r²SCAN run on ZrMg₆Y [P4/mmm] finished: E_above_hull = 21 meV/atom, cohesive energy Ec = 2.55 eV/atom, electronic density of states at the Fermi level N(EF) = 0.24 per eV per atom, band-structure Sommerfeld coefficient γ_band = 4.56 mJ/(mol K²), ρ = 2.86 g/cm³
r²SCAN run on ZnIrNb₂ [Pmmm] finished: E_above_hull = 73 meV/atom, cohesive energy Ec = 5.74 eV/atom, electronic density of states at the Fermi level N(EF) = 0.55 per eV per atom, band-structure Sommerfeld coefficient γ_band = 5.20 mJ/(mol K²), ρ = 11.65 g/cm³, ΔHf (incl. SOC) = -0.370 eV/atom